Computed values

HSE06 hybrid DFT predicts that ScTi2N3 in Immm (remark: doubtful: it includes the strain energy of another functional's geometry) has a heat of formation of -1.90 eV/atom.